{"formula": "rhombohedral dysprosium oxyfluoride", "case": "substitutional hafnium impurity at the dysprosium site (Hf_Dy), growth conditions most conducive to defect formation", "xc": "r2SCAN with HSE06 band edges", "formation energy with Fermi level at valence band top (charge +1) [eV]": -4.25, "formation energy with Fermi level at valence band top (charge -1) [eV]": 7.39}
{"formula": "orthorhombic YF3", "sg": "Pnma", "case": "interstitial Y, in the growth that favours it most", "xc": "r2SCAN with HSE06 band edges", "formation energy with Fermi level at valence band top (charge -3) [eV]": 34.77}